- SnRh₅Mg₂B₂ (No. 127): DFT (r2SCAN) reflectivity for light of wavelength 450 nm 45 %, reflectivity for light of wavelength 550 nm 51 %, reflectivity for light of wavelength 633 nm 50 %, reflectivity for light of wavelength 650 nm 50 %
- Ni₂MgH₃ (No. 64): DFT (r2SCAN) reflectivity for light of wavelength 450 nm 35 %, reflectivity for light of wavelength 550 nm 27 %, reflectivity for light of wavelength 633 nm 25 %, reflectivity for light of wavelength 650 nm 26 %